Calculated properties

Mo2NCl7 [#2] by r²SCAN+U+rVV10 → elastic constant (C11) 20.1 GPa, elastic constant (C12) 13.1 GPa, elastic constant (C13) 7.7 GPa, elastic constant (C22) 29.7 GPa, elastic constant (C23) 6.0 GPa, elastic constant (C33) 17.9 GPa
TiMnGa [#194] by r²SCAN → interband ε2 (0.5 eV) 65, interband ε2 (0.75 eV) 39, interband ε2 (1 eV) 20, interband ε2 (1.25 eV) 16, interband ε2 (1.5 eV) 20, interband ε2 (2 eV) 22
DyBi2O4I [#123], vacant O site, under the most favorable growth conditions for the defect by r²SCAN with HSE06 band edges → formation energy with Fermi level at valence band top (charge +2) -1.99 eV, formation energy with Fermi level at valence band top (charge 0) 1.75 eV
Sr5As3H [#193] by r²SCAN and r²SCAN+rVV10 → highest polar longitudinal frequency 663 cm-1
W4MoN5 [P-6m2] by vdW-DF-C09 → calculated band gap 0.00 eV
Zr3PtCu2Al3 [P-62m] by r²SCAN → quadrupole coupling size (Cu) 14.4 MHz, highest NQR line (Cu) 7.22 MHz, field gradient Vzz (Al) -0.62 ×10²¹ V/m², field gradient's asymmetry (Al) 0.90, quadrupole coupling size (Al) 2.19 MHz, highest NQR line (Al) 0.589 MHz
CdInAsS [#160], evaluated at temperature T = 600 K by r²SCAN+rVV10 → cubic forces at classical thermal displacements percent of harmonic 28, four phonon percent of heat carrying phonons scattering 42, tunnelling percent of conductivity 2
Sc5Ni2Pt [#140] by r²SCAN → shear modulus 13.5 GPa, Young's modulus 38.6 GPa, Poisson ratio 0.43, density 5.96 g/cm³, hydrostatic bulk modulus 92.5 GPa, universal anisotropy index 0.95
Ti4Rh2In5 [#10] by r²SCAN → states at the Fermi level per eV per atom of its element (Ti 3d) 0.65, states at the Fermi level per eV per atom of its element (Rh 4d) 0.34, states at the Fermi level per eV per atom of its element (In 5s) 0.019, states at the Fermi level per eV per atom of its element (In 5p) 0.13
NbInS2(11-20) slab [#187], d_slab = 9.8 Å by optB86b-vdW → calculated band gap 0.00 eV
Ba3Rh2HfO9 [#164] by r²SCAN → sizes of spin moments (with spin-orbit coupling, Rh) 0.48 μB, net spin moment (with spin-orbit coupling) 1.97 μB per formula unit
PbHgZn5In8Se20 [#82] by r²SCAN+rVV10 → volume 26.9 Å³/atom
Hf2InC MAX phase [#194], dilute O on the C site by r²SCAN (remark: with a chemical potential of -2.62 eV for the replaced atom) → heat of solution from its element -5.13 eV
Ti3NTe [#63] by r²SCAN → magnetisation 0.056 T, spin polarisation at Fermi level -16 %
V2AuC [#194] by r²SCAN → energy of formation -0.44 eV/atom
NaAgCdCl4 [#74] by r²SCAN+rVV10 → electron mass (along a) 0.35 m_e, electron mass (along c) 0.36 m_e, electron mass (along b) 0.39 m_e
Hf2VS5Te [#156] by r²SCAN → density of states within about 0.2 eV of the Fermi level 0.334 states/eV per atom, spin polarisation near the Fermi level 79.20 %, largest spin moment on one atom 1.423 μB
Rb2SnI2Br4 [#87] by r²SCAN+rVV10 shifted to the HSE06 gap → refractive index at 589 nm (across c) 2.05, refractive index at 589 nm (along c) 2.23
YInN2 [#141] by PBEsol → lowest optical phonon at the zone centre (negative if imaginary) 119.2 cm⁻¹, mean electronic relative permittivity 9.379, mean lattice thermal conductivity at 300 K 8.967 W/(m K), lattice thermal conductivity across the c axis at 300 K 8.777 W/(m K), lattice thermal conductivity along the c axis at 300 K 9.348 W/(m K), mean lattice thermal conductivity at 300 K with a single isotope of each element 8.971 W/(m K)
TiS2 [P63mc] by r²SCAN+rVV10 → nearest neighbours (Ti–S) 2.42 Å
ZrNbN [#129], spin-orbit: if heavy by r²SCAN with the coupling to phonons → Sommerfeld coefficient γ in r2SCAN, with any correction for spin-orbit coupling 4.67 mJ/(mol K²)
LaHfIr2Al [I-4m2] by r²SCAN → unscreened plasma energy of free electrons 3.76 eV, least unscreened plasma energy over polarisations 3.09 eV, lowest plasmon 14.32 eV, sunlight absorbed by an opaque piece 45 %, daylight through a 10 nm film 26 %, width of hyperbolic range 0.00 eV
SrNiAgGa [#160] by MACE-MPA-0 (machine-learned potential) → lowest optical phonon at the zone centre (negative if imaginary) 71.49 cm⁻¹
Rb7Au5O2 [#71] by HSE06 → calculated least direct gap 1.66 eV, calculated band gap with spin-orbit coupling 1.49 eV, calculated least direct gap with spin-orbit coupling 1.55 eV
Nb3NiO8 [#8] by OFR2 → density of states within about 0.4 eV of the Fermi level 0.291 states/eV per atom, spin polarisation near the Fermi level -31.67 %, largest spin moment on one atom 1.586 μB
ordered Sc0.5Al0.5N [#115], 2 GPa by r²SCANh → calculated smallest direct gap 4.116 eV
MnFe4Al3 [P4/mmm], (110) surface, 9.9 Å film by PBEsol → mean distance to the nearest neighbour 2.397 Å, distance between the film's outermost nuclei 8.655 Å, shortest distance between two atoms 2.288 Å
LaTa6Sn6 [#191] by r²SCAN → shear modulus 89.9 GPa, Young's modulus 222 GPa, Poisson ratio 0.23, density 11.5 g/cm³, hydrostatic bulk modulus 138 GPa, universal anisotropy index 0.04
La2Pt8B [Amm2] by r²SCAN → mean Bader charge (La) 1.76 e, mean Bader charge (Pt) -0.49 e, mean Bader charge (B) 0.43 e
orthorhombic Sr2Ta2O7(010) on top of orthorhombic Sb2Se3(100) by r²SCAN+rVV10 with HSE06 band edges → valence offset (film less substrate) -1.93 eV, conduction offset (film less substrate) 1.09 eV
ML BiOCl/Pb(111) interface by r²SCAN+rVV10 → unrelaxed work of separation 0.294 J/m², spacing 3.34 Å, work function of the contact 3.80 eV, change of vacuum level on adding the sheet 0.525 eV
MgZnNi4O8 [#12] by r²SCAN+U → energy of formation -1.37 eV/atom